With vdW-DF-C09, we obtain for NaAlTe2 (space group I4/mcm) a cell volume V of 452.6 Å³ and a number of formula units Z of 4.